DFT results

glassy hafnium zirconium aluminum oxynitride (Zr/(Hf+Zr+Al) = 0.17, Al/(Hf+Zr+Al) = 0.05, N/(N+O) = 0.37) by r2SCAN+rVV10 (remark: a learned potential made the glass) → gravimetric density 9.019 g/cm³, elastic modulus (E) 166.380 GPa, mean cation coordination number 6.005, bond length averaged over all bonds 2.124 Å, formation energy -2.919 eV per atom
tetragonal ordered SrNi2Sn1.5Ge0.5 [P-4m2, tetragonal] by DFT-r2SCAN → volumetric mass density 6.98 g/cm³